First-principles data

Formula & Space group & Method & Result \\
\hline
sulvanite-type Cu$_3$VTe$_4$ & - & GW (G0W0@r2SCAN) & calculated smallest direct gap 1.44 eV; Z factor at the valence band edge 0.73; quasiparticle weight at the conduction band minimum 0.67; bandgap calculated with spin–orbit coupling (SOC) 1.08 eV; calculated direct gap E$_g$,dir with spin-orbit coupling included 1.43 eV \\
CsRb$_2$NpF$_6$ (cesium rubidium neptunium fluoride) & C2/m, monoclinic & HSE06 & calculated smallest direct gap 2.09 eV \\